L10 PtPd (#123)
functional: SevenNet-l3i5 (machine-learned potential)
cell volume V (2 atoms): 31.07 Å³

Na₃Ba₃SbBi₂ (#189)
functional: MACE-MPA-0 (machine-learned potential)
cell volume V (Z = 1): 335.0 Å³
volume per atom: 37.22 Å³

intermetallic Hf₆CoBi₂ (#189)
functional: r2SCAN
cell volume V (Z = 1): 191.1 Å³

intermetallic CsAg₂Bi (#59)
functional: r2SCAN
cell volume V: 277.0 Å³
number of atoms in the cell: 8

Ga₄PAsSb₂ (#38)
functional: r2SCAN+D4
cell volume V: 394.9 Å³
number of formula units Z: 2
volume per atom: 24.68 Å³

Fe2Al3Ga (C2)
functional: WC
cell volume V: 152.6 Å³
number of formula units Z: 2

copper manganese selenide CuMnSe₂ (#166)
functional: PBE
cell volume V (hexagonal axes): 217.2 Å³
number of formula units Z: 3

rock salt LaSb
functional: optB86b-vdW
cell volume V: 274.7 Å³
number of atoms in the cell: 8
volume per atom: 34.34 Å³

KYO2 (R-3m)
functional: r2SCAN+rVV10
cell volume V (hexagonal axes, Z = 3): 190.0 Å³
volume per atom: 15.83 Å³

zirconium tantalum iridium silicide ZrTaIr₂Si₂ (#31)
functional: PBE
cell volume V (12 atoms): 186.4 Å³

VWCS (R3m)
functional: r2SCAN
cell volume V (hexagonal axes): 147.6 Å³
number of formula units Z: 3

hafnium tantalum nickel silicide HfTaNiSi₂ (#12)
functional: r2SCAN
cell volume V (Z = 4): 293.2 Å³
volume per atom: 14.66 Å³

intermetallic Zr₅RhCu₄ (#123)
functional: r2SCAN
cell volume V (10 atoms): 174.0 Å³
volume per atom: 17.40 Å³

intermetallic Cs₂CaAuBi (#129)
functional: PBE
cell volume V: 501.3 Å³
number of formula units Z: 2

scandium indium bismuth oxide ScInBiO₂ (#107)
functional: r2SCAN
cell volume V (10 atoms): 183.1 Å³

Ag₂SiTe₃ (#44)
functional: r2SCAN
cell volume V: 366.1 Å³
number of formula units Z: 2

PtHg5 (P-62m)
functional: BEEF-vdW
cell volume V (6 atoms): 140.0 Å³
volume per atom: 23.34 Å³

hafnium titanium nitride HfTi₂N₃ (#164)
functional: PBE
cell volume V (6 atoms): 62.05 Å³

Pb₅SSe₃Te (#107)
functional: PET-OMAD-S (machine-learned potential)
cell volume V: 580.7 Å³
number of formula units Z: 2

NbP4 (C2/c)
functional: r2SCAN
cell volume V (20 atoms): 348.6 Å³

Mg4CuO5 (I4/m)
functional: r2SCAN
cell volume V: 185.2 Å³
number of atoms in the cell: 20

ordered Cd₀.₂₅Zn₀.₇₅Te (#121)
functional: PBEsol
cell volume V (16 atoms): 470.3 Å³
volume per atom: 29.40 Å³

ordered Mg₀.₂₅Cd₀.₂₅Zn₀.₅Te (#121)
functional: PET-OMAD-S (machine-learned potential)
cell volume V (16 atoms): 492.6 Å³

copper gallium telluride CuGaTe₂ (#6)
functional: rev-vdW-DF2
cell volume V (4 atoms): 103.3 Å³